Calculated properties

HSE06 with spin–orbit coupling run on interface of ZnSe with Ge, (110) orientation, at the in-plane lattice constant of GaAs finished: valence-band offset (first layer minus the second layer) = -1.55 eV, calculated band gap of the first layer = 2.32 eV, calculated band gap of the second layer = 0.711 eV [lab value: the interface of Ge with ZnSe: valence band offset 1.4 eV (Ge's edge is the higher, amorphous and crystalline Ge on cleaved ZnSe, photoemission)]
a dielectric-dependent hybrid with spin–orbit coupling run on interface of NaTaO₃ with AgSb₀.₅Ta₀.₅O₃, (001) orientation, at the in-plane lattice constant of NaTaO₃ finished: valence-band offset (first layer minus the second layer) = -0.758 eV, calculated band gap of the first layer = 4.481 eV, calculated band gap of the second layer = 3.767 eV
HSE06 with spin–orbit coupling run on interface of Al₀.₇₅In₀.₂₅N with Ga₀.₆₂₅In₀.₃₇₅N, (0001) orientation, at the in-plane lattice constant of ZnO (remark: this method failed a lab check: barrier for holes) finished: valence-band offset (first layer minus the second layer) = -0.638 eV
a dielectric-dependent hybrid with spin–orbit coupling run on interface of β-Ga₁.₂₅Al₀.₇₅O₃ with β-AlGa₀.₅In₀.₅O₃, (001) orientation, at the in-plane lattice constant of β-Ga₂O₃ (remark: this method failed a lab check: barrier for holes) finished: valence-band offset (first layer minus the second layer) = -0.116 eV
HSE06 with spin–orbit coupling run on interface of In₀.₁₈₇₅Al₀.₃₇₅Ga₀.₄₃₇₅As with In₀.₁₈₇₅Al₀.₅₆₂₅Ga₀.₂₅As₀.₈₇₅Sb₀.₁₂₅, (110) orientation, at the in-plane lattice constant of In₀.₃₁₂₅Al₀.₆₈₇₅As finished: valence-band offset (first layer minus the second layer) = -0.079 eV, calculated band gap of the first layer = 1.368 eV, calculated band gap of the second layer = 1.465 eV
a dielectric-dependent hybrid with spin–orbit coupling run on interface of LaScO₃ with Na₀.₅K₀.₅SbO₃, (001) orientation, at the in-plane lattice constant of KTa₀.₅Nb₀.₅O₃ finished: valence-band offset (first layer minus the second layer) = 0.463 eV, calculated band gap of the first layer = 6.199 eV, calculated band gap of the second layer = 1.927 eV
HSE06 with spin–orbit coupling run on interface of GaSb₀.₆₈₇₅As₀.₃₁₂₅ with In₀.₁₂₅Al₀.₈₇₅As₀.₄₃₇₅Sb₀.₅₆₂₅, (001) orientation, at the in-plane lattice constant of GaSb finished: valence-band offset (first layer minus the second layer) = 0.473 eV, calculated band gap of the first layer = 0.300 eV
a dielectric-dependent hybrid with spin–orbit coupling run on interface of β-Ga₁.₇₅Al₀.₂₅O₃ with β-Ga₁.₂₅Al₀.₇₅O₃, (001) orientation, at the in-plane lattice constant of β-Ga₂O₃ (remark: this method failed a lab check: barrier for holes) finished: valence-band offset (first layer minus the second layer) = 0.045 eV
a dielectric-dependent hybrid with spin–orbit coupling run on interface of PbTiO3 with LaSc0.75Al0.25O3, (001) orientation, at the in-plane lattice constant of LaSc0.75Al0.25O3 finished: valence-band offset (first layer minus the second layer) = 1.11 eV, calculated band gap of the first layer = 2.37 eV, calculated band gap of the second layer = 6.28 eV
HSE06 with spin–orbit coupling run on interface of Ge₀.₉₀₆₂₅Si₀.₀₉₃₇₅ with ZnS₀.₅Se₀.₃₁₂₅Te₀.₁₈₇₅, (110) orientation, at the in-plane lattice constant of Ge finished: valence-band offset (first layer minus the second layer) = 1.37 eV, calculated band gap of the first layer = 0.749 eV, calculated band gap of the second layer = 2.19 eV
HSE06 with spin–orbit coupling run on interface of MgSe with GaSb, (110) orientation, at the in-plane lattice constant of InAs₀.₇₅P₀.₂₅ finished: valence-band offset (first layer minus the second layer) = -2.63 eV, calculated band gap of the first layer = 3.34 eV, calculated band gap of the second layer = 0.675 eV
HSE06 with spin–orbit coupling run on interface of Ge with Zn₀.₃₁₂₅Mg₀.₆₈₇₅S₀.₅Se₀.₅, (110) orientation, at the in-plane lattice constant of Ge finished: valence-band offset (first layer minus the second layer) = 2.389 eV, calculated band gap of the first layer = 0.716 eV, calculated band gap of the second layer = 3.419 eV
a dielectric-dependent hybrid with spin–orbit coupling run on interface of Sr₀.₅Ba₀.₅HfO₃ with PbSnO₃, (001) orientation, at the in-plane lattice constant of PrScO₃ finished: valence-band offset (first layer minus the second layer) = -0.973 eV, calculated band gap of the first layer = 6.011 eV, calculated band gap of the second layer = 3.028 eV
HSE06 with spin–orbit coupling run on GaAs0.625Sb0.375/AlAs0.8125Sb0.1875 on AlAs0.8125Sb0.1875(001) finished: valence-band offset (first layer minus the second layer) = 0.728 eV, calculated band gap of the first layer = 0.806 eV, calculated band gap of the second layer = 1.649 eV
a dielectric-dependent hybrid with spin–orbit coupling run on K0.5Na0.5NbO3/KTaO3 on KTaO3(001) finished: valence-band offset (first layer minus the second layer) = 0.236 eV, calculated band gap of the first layer = 2.963 eV, calculated band gap of the second layer = 3.775 eV
a dielectric-dependent hybrid with spin–orbit coupling run on LaAl0.25Lu0.75O3/Ba0.5Sr0.5HfO3 on Ba0.5Sr0.5HfO3(001) finished: valence-band offset (first layer minus the second layer) = 0.833 eV, calculated band gap of the first layer = 6.322 eV, calculated band gap of the second layer = 6.000 eV
a dielectric-dependent hybrid with spin–orbit coupling run on interface of KNbO₃ with K₀.₅Ag₀.₅Nb₀.₂₅Sb₀.₇₅O₃, (001) orientation, at the in-plane lattice constant of K₀.₅Ag₀.₅Nb₀.₂₅Sb₀.₇₅O₃ finished: valence-band offset (first layer minus the second layer) = -0.119 eV, calculated band gap of the first layer = 2.945 eV, calculated band gap of the second layer = 2.837 eV
HSE06 with spin–orbit coupling run on ZnO/Mg0.25Zn0.75O on Al0.375Ga0.625N(10−10) (remark: this method failed a lab check: barrier for holes) finished: valence-band offset (first layer minus the second layer) = 0.251 eV
HSE06 with spin–orbit coupling run on interface of CdTe0.9375Se0.0625 with InSb0.875As0.125, (110) orientation, at the in-plane lattice constant of InSb0.875As0.125 (remark: a layer has next to no gap) finished: valence-band offset (first layer minus the second layer) = -0.672 eV, calculated band gap of the first layer = 1.213 eV, calculated band gap of the second layer = -0.019 eV
a dielectric-dependent hybrid with spin–orbit coupling run on interface of β-Ga₀.₅Al₁.₅O₃ with β-AlGaO₃, (001) orientation, at the in-plane lattice constant of β-AlGaO₃ (remark: this method failed a lab check: barrier for holes) finished: valence-band offset (first layer minus the second layer) = -0.181 eV
HSE06 with spin–orbit coupling run on interface of Ge with ZnTe₀.₃₁₂₅Se₀.₆₈₇₅, (110) orientation, at the in-plane lattice constant of GaAs finished: valence-band offset (first layer minus the second layer) = 0.991 eV, calculated band gap of the first layer = 0.711 eV, calculated band gap of the second layer = 1.943 eV
a dielectric-dependent hybrid with spin–orbit coupling run on interface of CaHfO₃ with LaSc₀.₇₅Al₀.₂₅O₃, (001) orientation, at the in-plane lattice constant of Ca₀.₅Pb₀.₅SnO₃ finished: valence-band offset (first layer minus the second layer) = -0.490 eV, calculated band gap of the first layer = 6.668 eV, calculated band gap of the second layer = 6.265 eV
HSE06 with spin–orbit coupling run on Al0.8125Ga0.1875P0.6875Sb0.3125/Zn0.5625Cd0.4375S on Ge(110) finished: valence-band offset (first layer minus the second layer) = 1.488 eV, calculated band gap of the first layer = 1.448 eV, calculated band gap of the second layer = 2.558 eV
a dielectric-dependent hybrid with spin–orbit coupling run on Sr0.5Ca0.5SnO3/KNbO3 on GdScO3(001) finished: valence-band offset (first layer minus the second layer) = -0.679 eV, calculated band gap of the first layer = 4.788 eV, calculated band gap of the second layer = 2.932 eV
HSE06 with spin–orbit coupling run on interface of In₀.₁₈₇₅Al₀.₃₁₂₅Ga₀.₅As with ZnSe, (110) orientation, at the in-plane lattice constant of Ge finished: valence-band offset (first layer minus the second layer) = 0.891 eV, calculated band gap of the first layer = 1.565 eV, calculated band gap of the second layer = 2.319 eV
HSE06 with spin–orbit coupling run on interface of Cd₀.₅Hg₀.₅Te with InSb, (110) orientation, at the in-plane lattice constant of InSb finished: valence-band offset (first layer minus the second layer) = -0.374 eV, calculated band gap of the first layer = 0.426 eV, calculated band gap of the second layer = 0.0771 eV
HSE06 with spin–orbit coupling run on Ge/Al0.625Ga0.375As0.6875P0.3125 on Ge(110) finished: valence-band offset (first layer minus the second layer) = 1.089 eV, calculated band gap of the first layer = 0.716 eV, calculated band gap of the second layer = 1.968 eV
a dielectric-dependent hybrid with spin–orbit coupling run on interface of BiLuO3 with BaTi0.25Zr0.75O3, (001) orientation, at the in-plane lattice constant of BaTi0.25Zr0.75O3 finished: valence-band offset (first layer minus the second layer) = 1.064 eV, calculated band gap of the first layer = 3.557 eV, calculated band gap of the second layer = 4.255 eV
a dielectric-dependent hybrid with spin–orbit coupling run on interface of BaSnO₃ with LaScO₃, (001) orientation, at the in-plane lattice constant of Sr₀.₅Pb₀.₅HfO₃ finished: valence-band offset (first layer minus the second layer) = -0.452 eV, calculated band gap of the first layer = 3.194 eV, calculated band gap of the second layer = 6.111 eV